DFT results

At the r²SCAN level, La6ScGe2S14 (P3, trigonal) (remark: metallic, and in good metals electrons carry most of the heat) shows a Pugh's ratio B/G of 2.07, a speed of longitudinal sound waves of 4.82 km/s, a speed of sound (transverse waves) of 2.61 km/s, a mean acoustic wave velocity of 2.92 km/s, a ΘD of 301 K and a theoretical minimum κL of 0.67 W/(m K). According to r²SCAN, Mg14ZrBi (P-6m2, hexagonal) has a ρλ along the worst axis of 30.7 ×10⁻¹⁶ Ω m². At the Boltzmann equation in r2SCAN, with Hg's mass set to 112.4 level, HgZnTe2 (R3m) (temperature: 300, mass of: Hg, mass: 112.4) shows a Tr(κph)/3 at T = 300 K from the phonon Boltzmann equation at the r2SCAN level, with one atomic species assigned a different mass of 1.97 W/(m K), a maximum directional κL at 300 K from the r2SCAN phonon Boltzmann transport equation with one element's mass modified of 2.06 W/(m K), a smallest principal component of the lattice thermal conductivity tensor at 300 K from the Boltzmann transport equation with r²SCAN and a modified mass for one element of 1.80 W/(m K), a ratio of maximum to minimum directional lattice thermal conductivity at 300 K from the Boltzmann transport equation with r2SCAN and an altered atomic mass for one element of 1.15, an isotopically pure average lattice thermal conductivity at 300 K (r2SCAN, BTE, one element's mass changed) of 1.99 W/(m K) and a r²SCAN BTE mode-averaged phonon linewidth normalized by frequency at 300 K with mass substitution on one element of 4.49 %. At the r²SCAN level, IrAgZn4 (C2/m) shows a C46 of -10.6 GPa. At the r2SCAN+D3(BJ) level, a 2D form of zirconium disulfide (ZrS2) (R-3m, rhombohedral) (2L) shows an energy of cleavage of 0.35 J/m2. In experiments on Na2Si2O5 (amorphous), the shear modulus is 22.9 GPa and the Young's modulus is 60.3 GPa. According to r²SCAN, sodium disilicate (Na2Si2O5) (Pccn, orthorhombic) has a rigidity modulus of 37 GPa and an elastic modulus (E) of 89 GPa. At the r²SCAN level, a (100)-oriented ScPdGa surface (Pnma, orthorhombic) (terminated by Sc over Sc and, on the other side, terminated by Ga over Pd) shows a mean specific surface energy of 1.47 J/m2 and a mean surface stress (fxx + fyy)/2 (tension positive) of 1.1 N/m. At the r²SCAN level, HoNiC2 (Amm2, orthorhombic) (remark: without LO-TO splitting) shows a maximum zone-center phonon frequency (no LO-TO splitting) of 1362 cm^-1. At the r²SCAN level, IrInGa2 (Cmcm, orthorhombic) shows a ρλ along the worst axis of 35.9 ×10⁻¹⁶ Ω m². Experiment gives AlPO4 (phase not stated) an optical gap of 8.1 eV. According to HSE, aluminum phosphate (AlPO4) (P21, monoclinic) has a calculated energy band gap of 7.44 eV. According to PET-MAD-S 1.6 (machine-learned potential), Tl2In3Cl2Br3 (Cm, monoclinic) (remark: doubtful: the cell and its end members may not have kept one structure) has an excess enthalpy over a mechanical mixture of C2/m Tl5Cl2Br3 and C2/m In5Cl2Br3 of 0.049 meV per atom. At the r2SCAN+rVV10 level, C9H8BrIOSe (P21) shows a ΔE_hull of 262 meV per atom, a cohesive energy of 4.61 eV/atom, a ρ of 2.54 g/cm³ and a formation energy with SOC of -0.011 eV/atom. According to HSE, a (110)-oriented ordered In0.25Al0.75Sb surface (P-43m, cubic) (terminated by Al2Sb2 over InAlSb2, from the bulk band edges) has a surface electron affinity χ of 3.66 eV. According to HSE, BaTiAs2O8 (P-3, trigonal) has a calculated energy band gap of 4.72 eV. At the GFN1-xTB (tight binding) level, Ti2C (Fd-3m) shows a V/N of 12.7 Å3/atom. At the r2SCAN+rVV10 level, the 2D heterostructure Bi2Te3/Sb2Te3 (remark: unreliable, as it has next to no gap) shows an interlayer adhesion energy of 14.79 meV Å⁻² and an interlayer distance d of 3.557 Å.